## Cl (Cmce, #64)
G0W0+BSE results
binding energy of the lowest zero-momentum exciton: 3.401 eV
excitation energy of the lowest-lying bright excitonic state: 5.980 eV
RI at 589 nm (incl. excitons): 1.603

## C5N4 (R3c, #161), under biaxial strain of +3% in the (11-20) plane, other dimensions fixed
HSE06+BSE results
binding energy of the lowest zero-momentum exciton: 3.483 eV
excitation energy of the lowest-lying bright excitonic state: 5.401 eV
strong optical absorption onset E_onset at 10 μm⁻¹: 5.286 eV
reflectivity R(λ = 589 nm): 5.789 %
index of refraction at 589 nm: 1.634